Simulation summary

NaCu2InTiSe4 (P-42m), on the lattice of Cu2AgInTiSe4 by DSH => computed min. direct gap 2.277 eV
Na5Fe6O12 (P-1) by r2SCAN+U+rVV10 => ρ 4.25 g/cc, decomposition energy ΔEd (compound minus competing phases) 38 meV/atom, DOS(EF) 0.20 per eV per atom
orthorhombic Ba2Ga6O11 (Pnnm, no. 58) by HSE06 => high-frequency dielectric constant 3.31, real part of the refractive index 1.82, birefringence 0.009, sub-gap reflectivity R 0.085, electronic contribution to the polarizability 26.8 Å³ per formula unit
hexagonal YScO3 (P6_3cm, no. 185), (11-20) face, top layer Sc3O6, then Y6O6, from the bulk band edges by r²SCAN => surface ionisation energy 5.84 eV
orthorhombic Ti5Pd6Al (Immm, no. 71) by r²SCAN => magnetisation μ0M 0.27 T, DOS spin polarization at EF 34 %
rhombohedral Na4NiF6 (R-3c, no. 167) by r2SCAN+U => Curie–Weiss temperature -0.77 K
hexagonal TmMn2 (P6_3/mmc, no. 194) by r²SCAN => average volume per atom 19.2 Å³/atom
double perovskite Sr2CoNbO6 (Fm-3m, no. 225) by r2SCAN+U => VB1–VB2 splitting 0.00 eV